CuPt-ordered Ga<sub>0.5</sub>Al<sub>0.5</sub>As(01-18) slab (R3m) | band alignment in G0W0 (on r2SCAN's bands) | surface G₀W₀ ionization energy (IE) of the lowest-energy facet 6.04 eV | surface electron affinity χ at the G_0W_0 level 4.06 eV
TlLaTiO<sub>4</sub> (thallium lanthanum titanium oxide) (P4/nmm), (001)-oriented surface | band alignment in G0W0 (on r2SCAN's bands) | surface G₀W₀ ionization energy (IE) of the lowest-energy facet 5.56 eV | surface electron affinity χ at the G_0W_0 level 1.56 eV